Within r2SCAN with HSE06 band edges, Al on Ge's site in Ca4GeP4 [P42/nmc] (in the growth that favours it most) (remark: further charges may be stable) is found to have an E_f(q = +1, E_F = E_VBM) of 1.12 eV and an E_f(q = -1, E_F = E_VBM) of 0.99 eV. Within r²SCAN, Ca2Pd2Si [Fdd2, No. 43] is found to have an electric field gradient (EFG) V_zz at calcium nuclei of -2.98 ×10²¹ V/m², a η_Q(Ca) of 0.85, a Ca NQCC (absolute value) of 2.94 MHz, a highest pure quadrupole resonance frequency of calcium of 0.581 MHz, an electric field gradient (EFG) V_zz at palladium nuclei of -13.2 ×10²¹ V/m² and a η_Q(Pd) of 0.83. Within HSE06, a (001)-oriented surface of Li2AlO(BO3) [P21/c, No. 14] (top layer O, then B, from the bulk band edges) is found to have a valence band maximum below the vacuum level of 7.56 eV. KGdCoO3 [Cmcm, No. 63] was studied in r2SCAN+U, where its electron m* (∥ c) equals 0.59 mₑ and its electron effective mass along [100] equals 0.83 mₑ.